DFT results

Crystal	Space group	Method	Calculated VBM–CBM gap [eV]
K3RuO5	No. 152	HSE06	1.79
Cd2HgZn2S5	No. 160	DD-r2SCANH	2.07